crystal, symmetry, method, total spin moment per formula unit [μB]
spinel ZnFe2O4, Fd-3m, HSE, 10.00